First-principles data

Bi2 Sr9 Te6 (space group C2/m) by HSE → calculated smallest direct gap 0.64 eV
Mo4 O15 Y2 (space group P2<sub>1</sub>/c), using the r²SCAN-relaxed structure by r2SCAN0 → calculated smallest direct gap 5.90 eV
Ce2ThO6 (space group I4/mmm) by r²SCAN → calculated smallest direct gap 2.17 eV, calculated band gap including spin-orbit coupling 1.97 eV
Cs2 Li2 Nb1 Te4 (space group C222) by HSE → calculated smallest direct gap 1.09 eV
RbLi2H3 (space group I4/mmm) by HSE → calculated smallest direct gap 4.88 eV, calculated band gap including spin-orbit coupling 3.76 eV
Sc2GeTe4 (space group C2/m) by HSE → calculated smallest direct gap 1.27 eV, theoretical density 5.34 g/cm³, energy relative to competing phases 45 meV per atom
Hf1 O8 Ti3 (space group P2<sub>1</sub>) by HSE → calculated smallest direct gap 4.06 eV
Cu2 Ir1 Li2 O6 (space group C2/m) by HSE → calculated smallest direct gap 1.79 eV
Hf1 S4 Te1 (space group C2/m) by HSE → calculated smallest direct gap 1.48 eV, calculated band gap including spin-orbit coupling 1.32 eV, calculated lowest direct bandgap including spin-orbit interaction 1.35 eV
Ba2 Mo1 O6 U1 (space group Fm-3m) by HSE → calculated smallest direct gap 2.43 eV
As2 Ca4 S1 (space group I-42d) by GW (G0W0 from r2SCAN) → calculated smallest direct gap 2.96 eV, Z(VBM) 0.77, quasiparticle renormalization factor Z at the CBM 0.78, calculated band gap including spin-orbit coupling 2.90 eV, calculated lowest direct bandgap including spin-orbit interaction 2.90 eV
AgBiO2 (space group C2/m) by HSE → calculated smallest direct gap 3.25 eV, calculated band gap including spin-orbit coupling 2.35 eV, calculated lowest direct bandgap including spin-orbit interaction 3.11 eV